Simulation summary

Ni2CuSi (space group Fm-3m) by DFT (r2SCAN) => bulk modulus 218 GPa
Zn2InGaO5 (space group P63/mmc) by DFT (r2SCAN) => bulk modulus 173 GPa
Ba3Ti2O7 (space group Fmm2) by DFT (r2SCAN) => bulk modulus 101 GPa
ZnSc2O4 (space group Fd-3m) by DFT (r2SCAN) => bulk modulus 165 GPa
PdPtAg (space group P3m1) by DFT (r2SCAN) => bulk modulus 182 GPa
RaPo (space group Pm-3m) by DFT-PBEsol => bulk modulus 31 GPa
ZnN4H8Te (space group P21) by r2SCAN+rVV10 => bulk modulus 22 GPa
Ca2PBr (space group R-3m) by r2SCAN+rVV10 => bulk modulus 40 GPa
Nd2Cu2Cd (space group Cmmm) by DFT (r2SCAN) => bulk modulus 62 GPa
La5Mg4Ga (space group P4/mmm) by DFT (r2SCAN) => bulk modulus 37 GPa
CaRhIr2Al4 (space group R-3m) by DFT (r2SCAN) => bulk modulus 105 GPa
YTh3 (space group Pm-3m) by r2SCAN+rVV10 => bulk modulus 52 GPa
silver(II) disulfate (AgS2O7) (space group P-1) by DFT (r2SCAN) => bulk modulus 31 GPa
SrMn(CO3)2 (space group R-3) by r2SCAN+U => bulk modulus 86 GPa
V4Al3 (space group I4/mmm) by DFT (r2SCAN) => bulk modulus 152 GPa
SiPo (space group R3m) by r2SCAN+rVV10 => bulk modulus 40 GPa
SnSb4Se7 (space group P-3m1) by r2SCAN+rVV10 => bulk modulus 37 GPa
Bi2In2SO5 (space group P1) by DFT-PBEsol => bulk modulus 86 GPa
CuMn2P2N5 (space group Cmc21) by r2SCAN+U => bulk modulus 175 GPa
La3Al (space group Pm-3m) by DFT-PBEsol => bulk modulus 43 GPa
ordered Mg2.5Zn0.5Ag2 (space group P4/mmm) by DFT (r2SCAN) => bulk modulus 68 GPa
Mn2FeO4 (space group I41/amd) by r2SCAN+U => bulk modulus 149 GPa
YHf2Ru3 (space group P4/mmm) by DFT-PBEsol => bulk modulus 178 GPa
Ba4CuAuSi6 (space group Fmm2) by DFT (r2SCAN) => bulk modulus 60 GPa